First-principles data

* LaNiRh2B [P4/mmm, no. 123]: r²SCAN resistivity times mean free path along worst axis 59.6 ×10⁻¹⁶ Ω m²